Simulation summary

compound	symmetry	case	theory	remark	result
In₂Ag₃Ca	C2/m, monoclinic	-	DFT-r2SCAN	-	resistivity times mean free path along worst axis 29.3 ×10⁻¹⁶ Ω m²
Ta2CN	P63/mmc	dilute Cu solute	DFT-r2SCAN	-	heat of solution of Cu 1.14 eV; heat of solution of Cu at saturation 1.14 eV; change of volume by one atom of Cu -1.5 Å³; excess of the heat at saturation over that from the element 0.00 eV
ordered MgAs₀.₅P₃.₅	P1, triclinic	+2% biaxial strain in the (001) plane, other dimensions held	PET-MAD-S 1.6 (machine-learned potential)	-	lowest optical phonon at the zone centre (negative if imaginary) 97.09 cm⁻¹
La2YRhO6	P21/c	F on O's site, site 4e at 0.15 0.04 0.26	DFT-HSE06	-	transition level above valence band (+1/0) 2.02 eV; transition level below conduction band (+1/0) 1.61 eV; transition level above valence band (0/-1) 3.09 eV; transition level below conduction band (0/-1) 0.54 eV
Mo₃V	Fm-3m, cubic	-	DFT-r2SCAN	-	highest phonon frequency 297 cm-1; mean phonon frequency 213 cm-1; Debye temperature of the mean phonon frequency 409 K; widest phonon gap 0 cm-1; zero point energy 39.7 meV/atom; isochoric specific heat at 298 K 0.269 J/(g K)
Fm-3m DyH2(111) on P63mc GaN(0001)A	-	-	r2SCAN+rVV10 with HSE06 band edges	this method failed a lab check: a barrier's change between two metals on one substrate; 4f levels left out	electron barrier 1.12 eV; hole barrier 2.08 eV
RhSbBr₆	C2, monoclinic	-	r2SCAN+rVV10	-	electron mass (at 8° from [101]) 0.78 m_e; electron mass (along b) 3.0 m_e; electron mass (at 7° from [10−1]) 5.3 m_e
ordered RuSn₀.₅Si₀.₅	P4/mmm, tetragonal	-	DFT-r2SCAN	-	shear modulus 67.2 GPa; Young's modulus 183 GPa; Poisson ratio 0.36; density 10 g/cm³; hydrostatic bulk modulus 221 GPa; universal anisotropy index 1.4
SnAgSr	Imm2, orthorhombic	-	DFT-r2SCAN	-	interband ε2 (0.5 eV) 15; interband ε2 (0.75 eV) 5.0; interband ε2 (1 eV) 5.2; interband ε2 (1.25 eV) 9.5; interband ε2 (1.5 eV) 11; interband ε2 (2 eV) 23
LaCu	Cmcm	-	BEEF-vdW	-	lowest optical phonon at the zone centre (negative if imaginary) 72.74 cm⁻¹
fluorite-type dibismuth tetroxide	-	-	DFT-r2SCAN	-	spin polarisation of the current, negative for the minority spin 0.00 %; lowest plasma frequency of any direction 3.49 eV; highest plasma frequency of any direction 3.49 eV; resistivity times mean free path 12.8 10⁻¹⁶ Ω m²; resistivity times mean free path, along the best axis 12.8 10⁻¹⁶ Ω m²; resistivity times mean free path, along the worst axis 12.8 10⁻¹⁶ Ω m²
Ni₆ZnTi	Cmmm, orthorhombic	on the lattice of ZrTiNi6	DFT-r2SCAN	-	mean distance to the nearest neighbour 2.570 Å; mean distance from the Zn site to its 12 nearest neighbours 2.581 Å